compound, symmetry, functional, result
La1 Zn2, #191, r²SCAN, "abs. cross section per particle volume (small sphere in water, 400–700 nm) 27 μm²/μm³; abs. cross section per particle volume (small sphere in water, 700–1350 nm) 4.9 μm²/μm³"
Mg1 O6 Si1 Te1, #163, r²SCAN, ε_inf 3.32; ε_0 − ε_∞ 5.88; refractive index n 1.82; n_max − n_min 0.185; optical reflectivity at photon energies below E_g 0.085; electronic contribution to the polarizability 9.60 Å³ per formula unit
Co1 Mn1 Nd2 O6, #14, r²SCAN+U, CBM effective mass 1.70 m0
Cr1 La1 Se3, #62, r²SCAN, m_e* along b 0.45 m0; effective mass of electrons along the crystallographic a axis 0.75 m0; electron mass parallel to the c-axis 0.98 m0
Cr1 Hf1 Na1 S4, #10, HSE06, calculated direct band gap 2.19 eV; calculated band gap including spin-orbit coupling 2.14 eV
Al2Sn2Si2O11, P-1, optB88-vdW, hole effective mass (harmonic mean over directions) 3.237 m0
Mn2 O5 Sm1, #55, r²SCAN+U, total moment (4f moments not included) 0.00 μB per formula unit
Al2 Cu4 Mn1 Zn1, #123, PBEsol+SOC, D(E) averaged from about 0.4 eV below to about 0.4 eV above E_F 0.382 states/eV per atom; highest spin magnetic moment among all atomic sites 3.120 μ_B; largest single-atom μ_orb (magnitude) 0.008 μ_B